Calculated properties

strained cells' stresses (r2SCAN+rVV10) predicts that Li2CuSb [F-43m] has an input longitudinal modulus for the AMSET calculation of 114 GPa.

strained cells' stresses (r2SCAN+rVV10) gives GeSeS [P21/c] an input longitudinal modulus for the AMSET calculation of 31 GPa.

strained cells' stresses (r2SCAN+rVV10) predicts that TlSbO3 [R-3] (temperature: 300, carriers: holes, doping: 19) has an input longitudinal modulus for the AMSET calculation of 78 GPa.

strained cells' stresses (r2SCAN+rVV10) gives Bi2Ta3Te5 [I-43m] (temperature: 600, bands: hse06, carriers: holes, doping: 19) an input longitudinal modulus for the AMSET calculation of 194 GPa.

strained cells' stresses (r2SCAN) predicts that Y6TeO12 [R-3] has an input longitudinal modulus for the AMSET calculation of 255 GPa.

r2SCAN predicts that ordered Mg0.8Cd0.2Se [P3m1] (temperature: 900, carriers: electrons, doping: 19) has an input longitudinal modulus for the AMSET calculation of 72 GPa.